Simulation summary

Calculations on monoclinic TaZr2Se6 [C2/m] with r²SCAN+rVV10 yield a stiffness coefficient c46 of 20.0 GPa. Calculations on tetragonal Zn5Pd4Mn [P4/mmm] with r²SCAN (remark: elastically unstable) yield a stiffness coefficient c11 of 134 GPa, a stiffness coefficient c12 of 159 GPa, a stiffness coefficient c13 of 122 GPa, a stiffness coefficient c33 of 176 GPa, a stiffness coefficient c44 of 84.4 GPa and a stiffness coefficient c66 of 88.8 GPa. With r²SCAN, we obtain for Zn2InCr3S8 [R-3m] a stiffness coefficient c11 of 153 GPa, a stiffness coefficient c12 of 58.3 GPa, a stiffness coefficient c13 of 54.8 GPa, a stiffness coefficient c33 of 162 GPa, a stiffness coefficient c44 of 37.7 GPa and a stiffness coefficient c14 of 9.2 GPa. With r²SCAN, we obtain for orthorhombic Li2VO6P [Pna2_1] a stiffness coefficient c44 of 45.3 GPa, a stiffness coefficient c55 of 45.2 GPa and a stiffness coefficient c66 of 34.3 GPa.